## cubic NiAl (110) grown on orthorhombic LaInO3 (100)
r2SCAN+rVV10 results
remark: this method failed a lab check: work of separation
work of interfacial separation: 1.72 J m-2

## tetragonal YSi2 (001) on a cubic CaO (100) substrate
r2SCAN+rVV10 with HSE06 band edges results
remark: this method failed a lab check: a barrier's change between two metals on one substrate
Schottky barrier Φ_n: 1.18 eV
Schottky barrier Φ_p: 4.13 eV

## orthorhombic GaAl3N4 in Pmn21, positive charge carriers (holes)
HSE06+SOC results
Seebeck coefficient S at T = 900 K and doping concentration 1e+18 cm⁻³: 767 uV/K
Seebeck coefficient S at T = 900 K and doping concentration 1e+19 cm⁻³: 569 uV/K
Seebeck coefficient S at T = 900 K and doping concentration 1e+20 cm⁻³: 374 uV/K
Seebeck coefficient S at T = 900 K and doping concentration 1e+21 cm⁻³: 202 uV/K

## orthorhombic Sc5As2Se in Pnma
DFT (r2SCAN) results
closest Sc–Se contact distance: 2.61 Å
closest Sc–As contact distance: 2.79 Å

## cubic terbium dodecaboride in Fm-3m
r2SCAN, Reuss's bound at 300 K results
bulk modulus (Reuss bound) at room temperature calculated with r²SCAN: 216.0 GPa

## tetragonal MgGa2SnN4 in I-42m
hybrid DFT (HSE06) results
computed energy gap: 2.40 eV

## monoclinic Nb2IrAl5 in C2/m
PET-OMat-S (machine-learned potential) results
remark: without LO-TO splitting
highest-frequency Γ mode without LO–TO splitting: 385 cm⁻¹

## hexagonal Mn4SbAs3 in P-6m2
DFT (r2SCAN) results
DOS(E_F) (with SOC): 0.46 per eV per atom

## SrPdIn2Ge in I4mm
DFT (r2SCAN) results
remark: metallic, and in good metals electrons carry most of the heat
B/G ratio: 2.28
longitudinal sound velocity: 3.88 km/s
v_t: 2.04 km/s
Debye velocity: 2.28 km/s
Debye temperature: 237 K
minimum lattice contribution to the thermal conductivity: 0.54 W/m·K

## tetragonal CaGeC in P4/nmm
DFT (r2SCAN) results
mean density of states in a window of roughly ±0.2 eV centred on E_F: 0.213 states/eV per atom
Drude plasma energy ħω_p averaged over directions: 2.374 eV
Drude ħω_p (ab-plane component): 2.332 eV
ω_p ∥ c: 2.457 eV
direction-averaged ρλ: 41.70 10⁻¹⁶ Ω m²
basal-plane resistivity scaling figure of merit (ρ_0λ): 43.29 10⁻¹⁶ Ω m²

## cubic LuCu4In in F-43m
DFT (r2SCAN) results
B_0: 121 GPa

## BaPd3O4 in Pm-3n
hybrid DFT (HSE06) results
computed energy gap: 0.27 eV